DFT results

cubic Ta4CN3 in Pm-3m / DFT (r2SCAN) / plasma frequency: 9.66 eV / rms Fermi velocity: 9.87 ×10⁵ m/s / resistivity times mean free path: 5.41 ×10⁻¹⁶ Ω m²
tetragonal BaIn4Ga3 in P4/mmm / DFT (r2SCAN) / plasma frequency: 4.94 eV / rms Fermi velocity: 9.58 ×10⁵ m/s / resistivity times mean free path: 21.3 ×10⁻¹⁶ Ω m² / lowest plasma frequency: 2.83 eV / highest plasma frequency: 5.71 eV / resistivity times mean free path along best axis: 16.7 ×10⁻¹⁶ Ω m²
SrNi2Si in Pmmn / DFT (r2SCAN) / mean on site force constant (Sr): 60 N/m / mean on site force constant (Ni): 146 N/m / mean on site force constant (Si): 158 N/m
cubic CuAl5Te8 in F-43m / r2SCAN+rVV10 / electrons per atom (filled shells, Cu 3d): 9.8 / band centre from the valence band top (filled shells, Cu 3d): -1.98 eV / electrons per atom (filled shells, Al 3p): 1.9 / electrons per atom (filled shells, Te 5s): 1.7 / band centre from the valence band top (filled shells, Te 5s): -11.22 eV / electrons per atom (filled shells, Te 5p): 4.4
monoclinic CuMn3Br8 in C2/m / r2SCAN+U+rVV10 / mean Bader charge (Cu): 0.86 e / mean Bader charge (Mn): 1.35 e / mean Bader charge (Br): -0.61 e
Mn2P2S7 in C2 / DFT (r2SCAN) / magnetic moment: 0.00 μB per atom
orthorhombic Ba4AgSe3 in Pmmm / r2SCAN+rVV10 / field gradient Vzz (Ag): -7.29 ×10²¹ V/m² / field gradient's asymmetry (Ag): 0.04
rhombohedral Ba2Mg6PdGa in R-3m / DFT (r2SCAN) / field gradient Vzz (Ga): 0.03 ×10²¹ V/m²
rhombohedral Ni2Zn3 in R-3m / DFT (r2SCAN) / bulk modulus: 150 GPa
cubic NiPd5Se8 in F-43m / DFT (r2SCAN) / electrons per atom (filled shells, Ni 3d): 8.8 / band centre from the Fermi level (filled shells, Ni 3d): -1.76 eV / electrons per atom (filled shells, Pd 4d): 8.8 / band centre from the Fermi level (filled shells, Pd 4d): -3.80 eV / electrons per atom (filled shells, Se 4p): 4.4 / band centre from the Fermi level (filled shells, Se 4p): -3.91 eV
rhombohedral Ca2Pt3O8(0001)/trigonal MgCl2(0001) heterojunction / r2SCAN+rVV10 with HSE06 band edges / valence offset (film less substrate): 4.49 eV / conduction offset (film less substrate): 0.453 eV
tetragonal CaAu2GaAl in P4/nmm / DFT (r2SCAN) / nearest neighbours (Au–Al): 2.48 Å / nearest neighbours (Au–Ga): 2.62 Å / nearest neighbours (Ca–Au): 3.31 Å
tetragonal Sr3FeSbO7 in I4mm / r2SCAN+U / largest spin moment within a sphere: 3.86 μB
triclinic FeGe3 in P-1 / DFT (r2SCAN) / computed band gap: 0.00 eV
orthorhombic zirconium trisulfide (ZrS3) in Cmcm / HSE06 with spin–orbit coupling / undoped Seebeck coefficient (a, 900 K): -541 μV/K / undoped Seebeck coefficient (b, 900 K): -421 μV/K / undoped Seebeck coefficient (c, 900 K): -413 μV/K
triclinic C10H11N3O2 in P-1 / r2SCAN+rVV10 / energy above hull: 319 meV/atom / cohesive energy: 4.80 eV/atom / density: 1.42 g/cm³